Computed values

PtPbF6 (R-3) by PBEsol (remark: doubtful: two programs disagree under PBEsol) -> volume of the unit cell (hexagonal axes) 392.2 Å³, number of atoms in the cell 24, volume per atom 16.34 Å³